First-principles data

formula; space group; case; method; remark; result
L12 TaRh3; Pm-3m; -3.6% uniaxial strain along [110], other dimensions held; r2SCAN meta-GGA; -; "density of states within about 0.2 eV of the Fermi level 0.466 states/eV per atom; mean Fermi velocity 5.825 10⁵ m/s; energy relative to the unstrained cell 34.90 meV/atom; uniaxial stress, positive in tension -22.85 GPa"
(010) LuWO₄ surface; P2/c; 16.4 Å film; HSE06 hybrid DFT; -; density of states within about 0.2 eV of the Fermi level 0.137 states/eV per atom
PtAgIn₆; P-6m2; -; HSE06 hybrid DFT; -; density of states within about 0.2 eV of the Fermi level 0.385 states/eV per atom
BaAg2AlSe4; I-42m; -; GGA-PBEsol; -; density of states within about 0.2 eV of the Fermi level 0.359 states/eV per atom
Ni₃Mo₂Al; P4/mmm; -; r2SCAN meta-GGA; -; "density of states within about 0.2 eV of the Fermi level 0.806 states/eV per atom; shear modulus (Hill average) 105.7 GPa; Young's modulus (Hill average) 274.6 GPa; elastic constant C11 391.7 GPa; elastic constant C12 121.3 GPa; elastic constant C13 183.1 GPa"
Pd₅Ag; C2/m; +2% biaxial strain in the (001) plane; optB88-vdW; -; "density of states within about 0.2 eV of the Fermi level 1.786 states/eV per atom; energy relative to the unstrained cell 9.268 meV/atom; mean in-plane stress, positive in tension 4.414 GPa"
Y₂Cu₂Ge; Cmmm; -; AM05; -; density of states within about 0.2 eV of the Fermi level 0.681 states/eV per atom
LaPdGeC; P4/nmm; -; AM05; -; density of states within about 0.2 eV of the Fermi level 0.397 states/eV per atom
ZrTiNSe; R3m; on the lattice of ZrTiCSe; GGA-PBEsol; -; "density of states within about 0.2 eV of the Fermi level 0.586 states/eV per atom; mean Fermi velocity 3.920 10⁵ m/s; Drude plasma energy (mean over directions) 4.337 eV; Drude plasma energy (in the basal plane) 4.443 eV; Drude plasma energy (along c) 4.117 eV; resistivity times mean free path, ρλ (mean over directions) 12.03 10⁻¹⁶ Ω m²"
Ti2TaC3; Immm; -; GGA-PBEsol; -; "density of states within about 0.2 eV of the Fermi level 0.271 states/eV per atom; Drude plasma energy (mean over directions) 5.574 eV; resistivity times mean free path, ρλ (mean over directions) 10.65 10⁻¹⁶ Ω m²"
Ti₄GeC₂P; P-6m2; -; LAK; doubtful: the average over energy may be far from the value at the Fermi level itself, and can even change the other way; density of states within about 0.2 eV of the Fermi level 0.376 states/eV per atom
(110) BaLa₃ surface; P4/mmm; 13.1 Å film; r²SCAN+SOC; -; density of states within about 0.2 eV of the Fermi level 1.721 states/eV per atom
MoRh3Zn2; P4/mmm; -; OFR2; -; density of states within about 0.2 eV of the Fermi level 0.619 states/eV per atom
Ir₈Rh; I4/mmm; -; MS-B86bl; -; density of states within about 0.2 eV of the Fermi level 0.902 states/eV per atom
LaZnAs; P3m1; -; vdW-DF-C09; -; density of states within about 0.2 eV of the Fermi level 0.117 states/eV per atom
TaOsAgO₆; P312; -2% biaxial strain in the (0001) plane; GGA-PBEsol; -; "density of states within about 0.2 eV of the Fermi level 0.451 states/eV per atom; spin polarisation near the Fermi level 28.12 %; largest spin moment on one atom 1.189 μB; energy relative to the unstrained cell 7.517 meV/atom; mean in-plane stress, positive in tension -4.643 GPa"